Simulation summary

DFT-PBEsol run on ordered Si0.5Ge0.5 (P6_3/mmc) finished: unit cell volume (4 atoms) = 70.94 Å³, volume per atom = 17.74 Å³
DFT-PBEsol run on VTaCN (P3m1) finished: unit cell volume = 39.60 Å³, number of formula units Z = 1